| Formula | Space group | Functional | Result |
|---|---|---|---|
| PdIn2 | No. 225 | r²SCAN | ρph(300 K) along the best-conducting direction (r2SCAN) 5.95 μΩ-cm; resistivity ratio of the least conductive to the most conductive direction at the r2SCAN level 1; electrical resistivity due to phonon scattering at 77 K, calculated with Ziman's formula and the r2SCAN functional 1.19 μΩ-cm; temperature coefficient of the phonon-limited resistivity at room temperature in r2SCAN 0.35 % per K; electron transport lifetime τtr at room temperature (Drude model, r2SCAN) 12.3 fs; ħω_p (r²SCAN) 8.20 eV |
| YCo2B2 | No. 139 | r²SCAN | ρph(300 K) along the best-conducting direction (r2SCAN) 9.57 μΩ-cm; resistivity ratio of the least conductive to the most conductive direction at the r2SCAN level 1.55; electrical resistivity due to phonon scattering at 77 K, calculated with Ziman's formula and the r2SCAN functional 1.11 μΩ-cm; temperature coefficient of the phonon-limited resistivity at room temperature in r2SCAN 0.44 % per K; Drude scattering time τ at room temperature 20.8 fs; ħω_p (r²SCAN) 4.34 eV |
| YCuGa3 | No. 107 | r²SCAN | ρph(300 K) along the best-conducting direction (r2SCAN) 14.18 μΩ-cm; resistivity ratio of the least conductive to the most conductive direction at the r2SCAN level 2.92; electrical resistivity due to phonon scattering at 77 K, calculated with Ziman's formula and the r2SCAN functional 3.19 μΩ-cm; temperature coefficient of the phonon-limited resistivity at room temperature in r2SCAN 0.355 % per K; electron transport lifetime τtr at room temperature (Drude model, r2SCAN) 12.5 fs; ħω_p (r²SCAN) 4.64 eV |
| L12 UIr3 | - | r²SCAN | ρph(300 K) along the best-conducting direction (r2SCAN) 30.06 μΩ-cm; resistivity ratio of the least conductive to the most conductive direction at the r2SCAN level 1; electrical resistivity due to phonon scattering at 77 K, calculated with Ziman's formula and the r2SCAN functional 5.37 μΩ-cm; temperature coefficient of the phonon-limited resistivity at room temperature in r2SCAN 0.35 % per K; electron transport lifetime τtr at room temperature (Drude model, r2SCAN) 9.7 fs; ħω_p (r²SCAN) 4.10 eV |
| MgRh2Ge | No. 225 | r²SCAN | ρph(300 K) along the best-conducting direction (r2SCAN) 9.64 μΩ-cm; resistivity ratio of the least conductive to the most conductive direction at the r2SCAN level 1; electrical resistivity due to phonon scattering at 77 K, calculated with Ziman's formula and the r2SCAN functional 1.50 μΩ-cm; temperature coefficient of the phonon-limited resistivity at room temperature in r2SCAN 0.36 % per K; Drude scattering time τ at room temperature 26.2 fs; ħω_p (r²SCAN) 4.40 eV |
| LiPtH2 | No. 166 | r²SCAN | ρph(300 K) along the best-conducting direction (r2SCAN) 2.99 μΩ-cm; resistivity ratio of the least conductive to the most conductive direction at the r2SCAN level 182.90; electrical resistivity due to phonon scattering at 77 K, calculated with Ziman's formula and the r2SCAN functional 0.80 μΩ-cm; temperature coefficient of the phonon-limited resistivity at room temperature in r2SCAN 0.36 % per K; electron transport lifetime τtr at room temperature (Drude model, r2SCAN) 34.7 fs; ħω_p (r²SCAN) 5.61 eV |
| ThNiIn | No. 189 | r²SCAN | ρph(300 K) along the best-conducting direction (r2SCAN) 40.47 μΩ-cm |
| Rb2Pd2PbSn | No. 6 | r²SCAN | ρph(300 K) along the best-conducting direction (r2SCAN) 40.60 μΩ-cm; resistivity ratio of the least conductive to the most conductive direction at the r2SCAN level 124.64; electrical resistivity due to phonon scattering at 77 K, calculated with Ziman's formula and the r2SCAN functional 21.47 μΩ-cm; temperature coefficient of the phonon-limited resistivity at room temperature in r2SCAN 0.336 % per K; electron transport lifetime τtr at room temperature (Drude model, r2SCAN) 6.6 fs; ħω_p (r²SCAN) 2.91 eV |
| LiBi | No. 123 | r²SCAN | ρph(300 K) along the best-conducting direction (r2SCAN) 9.84 μΩ-cm; resistivity ratio of the least conductive to the most conductive direction at the r2SCAN level 2.64; electrical resistivity due to phonon scattering at 77 K, calculated with Ziman's formula and the r2SCAN functional 2.76 μΩ-cm; temperature coefficient of the phonon-limited resistivity at room temperature in r2SCAN 0.34 % per K; electron transport lifetime τtr at room temperature (Drude model, r2SCAN) 5.2 fs; ħω_p (r²SCAN) 8.69 eV |
| MgRh2In | No. 225 | r²SCAN | ρph(300 K) along the best-conducting direction (r2SCAN) 3.77 μΩ-cm; resistivity ratio of the least conductive to the most conductive direction at the r2SCAN level 1; electrical resistivity due to phonon scattering at 77 K, calculated with Ziman's formula and the r2SCAN functional 0.61 μΩ-cm; temperature coefficient of the phonon-limited resistivity at room temperature in r2SCAN 0.36 % per K; Drude scattering time τ at room temperature 41.5 fs; ħω_p (r²SCAN) 5.60 eV |
| Li2NiSn2 | I41/amd | r²SCAN | ρph(300 K) along the best-conducting direction (r2SCAN) 11.25 μΩ-cm; resistivity ratio of the least conductive to the most conductive direction at the r2SCAN level 1.55; electrical resistivity due to phonon scattering at 77 K, calculated with Ziman's formula and the r2SCAN functional 2.12 μΩ-cm; temperature coefficient of the phonon-limited resistivity at room temperature in r2SCAN 0.366 % per K; electron transport lifetime τtr at room temperature (Drude model, r2SCAN) 12.8 fs; ħω_p (r²SCAN) 5.48 eV |
| LiPtTe | F-43m | r²SCAN | ρph(300 K) along the best-conducting direction (r2SCAN) 22.01 μΩ-cm; resistivity ratio of the least conductive to the most conductive direction at the r2SCAN level 1; electrical resistivity due to phonon scattering at 77 K, calculated with Ziman's formula and the r2SCAN functional 4.41 μΩ-cm; temperature coefficient of the phonon-limited resistivity at room temperature in r2SCAN 0.351 % per K; electron transport lifetime τtr at room temperature (Drude model, r2SCAN) 6.7 fs; ħω_p (r²SCAN) 5.77 eV |
| LiHfRh2 | No. 225 | r²SCAN | ρph(300 K) along the best-conducting direction (r2SCAN) 7.06 μΩ-cm; resistivity ratio of the least conductive to the most conductive direction at the r2SCAN level 1; electrical resistivity due to phonon scattering at 77 K, calculated with Ziman's formula and the r2SCAN functional 1.17 μΩ-cm; temperature coefficient of the phonon-limited resistivity at room temperature in r2SCAN 0.361 % per K; electron transport lifetime τtr at room temperature (Drude model, r2SCAN) 21.6 fs; ħω_p (r²SCAN) 5.66 eV |
| CaMgNiAl3 | No. 63 | r²SCAN | ρph(300 K) along the best-conducting direction (r2SCAN) 7.75 μΩ-cm; resistivity ratio of the least conductive to the most conductive direction at the r2SCAN level 2.98; ρph(77 K) from Ziman's resistivity formula 1.59 μΩ-cm; temperature coefficient of the phonon-limited resistivity at room temperature in r2SCAN 0.382 % per K; electron transport lifetime τtr at room temperature (Drude model, r2SCAN) 17.5 fs; ħω_p (r²SCAN) 4.55 eV |
| CuCo2S4 | Fd-3m | r²SCAN | ρph(300 K) along the best-conducting direction (r2SCAN) 93.23 μΩ-cm |
| MgPt5Se | P4/mmm | r²SCAN | ρph(300 K) along the best-conducting direction (r2SCAN) 23.32 μΩ-cm; resistivity ratio of the least conductive to the most conductive direction at the r2SCAN level 1.22; ρph(77 K) from Ziman's resistivity formula 4.96 μΩ-cm; temperature coefficient of the phonon-limited resistivity at room temperature in r2SCAN 0.347 % per K; electron transport lifetime τtr at room temperature (Drude model, r2SCAN) 18.3 fs; ħω_p (r²SCAN) 3.29 eV |